Simulation summary

Compound & Symmetry & Functional & Result & measured \\
\hline
SrCa$_2$Sn$_3$Te$_6$ & No. 12 & r²SCAN+rVV10 shifted to the HSE06 gap & RI (long-wavelength limit) 3.29; ion-clamped dielectric constant 10.8; refractive index n (λ = 589 nm) 4.20; birefringence in the long-wavelength limit 0.108; 589 nm birefringence 0.461; optical absorption edge at 1 μm⁻¹ (direct transitions only) 1.83 eV & - \\
GST124 (GeSb$_2$Te$_4$) & No. 55 & r²SCAN+rVV10 shifted to the HSE06 gap & RI (long-wavelength limit) 4.27; ion-clamped dielectric constant 18.3; refractive index n (λ = 589 nm) 4.52; birefringence in the long-wavelength limit 0.463; 589 nm birefringence 0.189; optical absorption edge at 1 μm⁻¹ (direct transitions only) 1.04 eV & GeSb2Te4 (rock salt, Fm-3m): refractive index = 3.6 (film, at 650 nm) \\
MgCo(OH)$_2$Cl$_2$ & No. 156 & r²SCAN+U+rVV10 shifted to the HSE06 gap & RI (long-wavelength limit) 1.77; ion-clamped dielectric constant 3.13; refractive index n (λ = 589 nm) 1.79; birefringence in the long-wavelength limit 0.007; 589 nm birefringence 0.004; reciprocal dispersive power 46 & - \\
C$_{17}$H$_{18}$N$_2$S$_2$ & No. 2 & r²SCAN+rVV10 shifted to the HSE06 gap & RI (long-wavelength limit) 1.83; ion-clamped dielectric constant 3.33; refractive index n (λ = 589 nm) 1.88; birefringence in the long-wavelength limit 0.295; 589 nm birefringence 0.350; reciprocal dispersive power 19 & - \\
ScIn(PO$_4$)$_2$ & No. 119 & r²SCAN shifted to the HSE06 gap & RI (long-wavelength limit) 1.79; ion-clamped dielectric constant 3.21; refractive index n (λ = 589 nm) 1.81; birefringence in the long-wavelength limit 0.077; 589 nm birefringence 0.080; reciprocal dispersive power 57 & - \\
Ba2MgSi2O7 & C2/c & r²SCAN shifted to the HSE06 gap & RI (long-wavelength limit) 1.68; ion-clamped dielectric constant 2.82; refractive index n (λ = 589 nm) 1.69; birefringence in the long-wavelength limit 0.020; 589 nm birefringence 0.021; reciprocal dispersive power 62 & - \\
Cr2Se3 & R-3m & r²SCAN+rVV10 shifted to the HSE06 gap & RI (long-wavelength limit) 3.52; ion-clamped dielectric constant 12.4; refractive index n (λ = 589 nm) 4.76; birefringence in the long-wavelength limit 0.145; 589 nm birefringence 1.508; optical absorption edge at 1 μm⁻¹ (direct transitions only) 1.33 eV & - \\
BaCu(PO4)F & P212121 & r²SCAN shifted to the HSE06 gap & RI (long-wavelength limit) 1.69; ion-clamped dielectric constant 2.86; refractive index n (λ = 589 nm) 1.71; birefringence in the long-wavelength limit 0.061; 589 nm birefringence 0.069; reciprocal dispersive power 48 & - \\
C$_{30}$H$_{18}$N$_4$O$_6$ & No. 1 & r²SCAN+rVV10 shifted to the HSE06 gap & RI (long-wavelength limit) 1.91; ion-clamped dielectric constant 3.64; refractive index n (λ = 589 nm) 2.02; birefringence in the long-wavelength limit 0.335; 589 nm birefringence 0.441; optical absorption edge at 1 μm⁻¹ (direct transitions only) 2.69 eV & - \\
RbLa$_2$CuS$_4$ & No. 63 & r²SCAN+rVV10 shifted to the HSE06 gap & RI (long-wavelength limit) 2.34; ion-clamped dielectric constant 5.49; refractive index n (λ = 589 nm) 2.52; birefringence in the long-wavelength limit 0.134; 589 nm birefringence 0.167; optical absorption edge at 1 μm⁻¹ (direct transitions only) 3.09 eV & - \\
K$_3$Y$_3$ZrSe$_8$ & No. 166 & r²SCAN+rVV10 shifted to the HSE06 gap & RI (long-wavelength limit) 2.35; ion-clamped dielectric constant 5.53; refractive index n (λ = 589 nm) 2.58; birefringence in the long-wavelength limit 0.189; 589 nm birefringence 0.307; optical absorption edge at 1 μm⁻¹ (direct transitions only) 2.43 eV & - \\
PuP$_2$S$_6$ & No. 84 & r²SCAN+rVV10 shifted to the HSE06 gap & RI (long-wavelength limit) 2.57; ion-clamped dielectric constant 6.61; refractive index n (λ = 589 nm) 2.33; birefringence in the long-wavelength limit 0.296; 589 nm birefringence 0.800; optical absorption edge at 1 μm⁻¹ (direct transitions only) 1.40 eV & - \\